| Compound | Space group | Functional | Result |
|---|---|---|---|
| InBi | Pmmn | PET-OMat-S (machine-learned potential) | cell volume (4 atoms) 121.6 Å³ |
| orthorhombic Si5Ge2Sn3 | Imm2 | PBEsol | volume of the unit cell 490.3 Å³; number of formula units Z 2; volume per atom 24.52 Å³ |
| monoclinic MnVCo6Ga4 | C2/m | PBEsol | conventional cell volume (Z = 2) 274.1 Å³; volume per atom 11.42 Å³ |
| tetragonal Cu2WO4 | I41/a | r2SCAN | volume of the conventional unit cell 581.0 Å³; number of atoms in the cell 28 |
| tetragonal Au2AgZn | P4/mmm | AM05 | unit cell volume (Z = 1) 63.90 Å³ |
| perovskite LaLuO3 | - | PBE | unit cell volume 298.4 Å³; number of formula units Z 4; volume per atom 14.92 Å³ |
| HfZn3 | Pm-3m | r2SCAN | unit-cell volume (Z = 1) 63.88 Å³ |
| orthorhombic Hf2Zr | Pmma | r2SCAN | cell volume V (6 atoms) 134.0 Å³; volume per atom 22.34 Å³ |
| monoclinic Ga2PSb | Cm | PBEsol | conventional cell volume 384.7 Å³; number of atoms in the cell 16 |
| tetragonal ScRhGaAl4 | P4/mmm | PET-MAD-S 1.6 (machine-learned potential) | volume of the conventional unit cell (7 atoms) 116.8 Å³; volume per atom 16.69 Å³ |
| tetragonal LiIrSi | P4/nmm | r2SCAN | unit cell volume (Z = 2) 97.56 Å³ |
| Ni2Sn | P63/mmc | BEEF-vdW | cell volume V (6 atoms) 85.98 Å³; volume per atom 14.33 Å³ |
| orthorhombic ReFeAl4 | F222 | r2SCAN | conventional cell volume (Z = 4) 331.7 Å³ |
| Ba3Mn4Pt4 | Cmcm | PBE | conventional cell volume 1063 Å³; number of formula units Z 4; volume per atom 24.17 Å³ |
| orthorhombic MnFeHfN3 | Pmm2 | r2SCAN | cell volume (24 atoms) 267.6 Å³; volume per atom 11.15 Å³ |
| hexagonal In3V3N8 | P-6 | r2SCAN | cell volume 208.0 Å³; number of formula units Z 1 |
| alpha-P4S3 | Pnma | PBE+D3 | volume of the conventional unit cell (Z = 8) 1296 Å³; volume per atom 23.15 Å³ |
| rhombohedral Pd3IrGeSi3 | R3 | r²SCAN+rVV10 | unit cell volume (hexagonal axes, 24 atoms) 337.9 Å³ |
| orthorhombic CsSc4Se6 | Pmm2 | r2SCAN | conventional cell volume (22 atoms) 625.7 Å³ |
| monoclinic Cd4MgS3Te2 | Cm | HSE06 | unit-cell volume 573.7 Å³; number of formula units Z 2 |
| monoclinic Ba4AgGe | C2/c | PET-OMAD-S (machine-learned potential) | unit cell volume (24 atoms) 979.9 Å³ |
| orthorhombic LaAuZn2In | F222 | SG4 | conventional cell volume (20 atoms) 415.6 Å³ |
| tetragonal AgGa3As2Te2 | P-4m2 | HSE06 | cell volume 213.6 Å³; number of atoms in the cell 8 |
| Bi4Se3Te3 | C2 | optB86b-vdW | conventional cell volume (20 atoms) 630.6 Å³ |